[derived from a calculation of effective masses (r2SCAN on HSE06+D3's structure, without spin-orbit coupling)] In₂Se₅ (space group C2/c, monoclinic): r2SCAN electron m* along the heaviest in-plane direction divided by that along the lightest in-plane direction = 3.58, smallest electron effective mass parallel to the layers from r²SCAN = 0.23 m_0